DFT results

[r2SCAN+U] Mn2OF3 (Imma): hole mass parallel to the c-axis = 1.1 m0, m_h* along b = 4.1 m0, m*_h,a = 4.7 m0